Calculated properties

ordered GaSb0.125As0.875 in #216 by r²SCAN → highest mode slope 4.5 cm-1/GPa, highest mode Gruneisen parameter 1.21, least Gruneisen parameter of modes from 50 cm-1 -1.2, bulk modulus 69 GPa